- MgNb₂O₆ (#60), point defect V_Mg: HSE06 (remark: further charges may be stable) transition level ε(+1/-2) measured from the VBM 1.47 eV, transition level ε(+1/-2) measured down from the CBM 3.84 eV